r2SCAN meta-GGA predicts that cubic IrGa<sub>2</sub> (Fm-3m, #225) has a unit cell volume of 203.0 Å³ and a number of atoms in the cell of 12.
DFT (PBEsol) gives Ca2MgS3 (P-3m1) a unit cell volume of 123.9 Å³ and a number of atoms in the cell of 6.
vdW-DF-C09 gives tetragonal BaTiO3 (P4mm) a unit cell volume (5 atoms) of 63.62 Å³.
DFT (PBEsol) gives monoclinic RbCaVI<sub>4</sub>Cl<sub>2</sub> (C2, #5) a unit cell volume of 683.4 Å³ and a number of formula units Z of 2.
DFT-LDA predicts that monoclinic NaBiO<sub>3</sub> (C2/m, #12) has a unit cell volume (Z = 4) of 293.3 Å³.
DFT (PBEsol) predicts that Ga3NAs2 (Imm2) has a unit cell volume of 218.7 Å³, a number of atoms in the cell of 12 and a volume per atom of 18.22 Å³.
SevenNet-l3i5 (machine-learned potential) gives trigonal Sc<sub>3</sub>TiSn<sub>2</sub>N<sub>2</sub> (P3m1, #156) a unit cell volume (8 atoms) of 132.9 Å³.
PBE+D3(BJ) gives Bi2Sb2S3Se3 (R3m) a unit cell volume (hexagonal axes, 30 atoms) of 776.2 Å³ and a volume per atom of 25.87 Å³.
PET-OMat-S (machine-learned potential) gives orthorhombic Y<sub>4</sub>Bi<sub>3</sub>Sb (Cmmm, #65) a unit cell volume of 501.6 Å³ and a number of formula units Z of 2.
r2SCAN meta-GGA gives tetragonal Ti<sub>2</sub>IrGe<sub>2</sub> (P4/mbm, #127) a unit cell volume of 155.7 Å³, a number of formula units Z of 2 and a volume per atom of 15.57 Å³.
r2SCAN+D3 gives Heusler Co<sub>2</sub>MnSn a unit cell volume of 207.7 Å³ and a number of atoms in the cell of 16.
r2SCAN meta-GGA gives orthorhombic Ca<sub>2</sub>IrPdZn (Imm2, #44) a unit cell volume of 205.8 Å³ and a number of formula units Z of 2.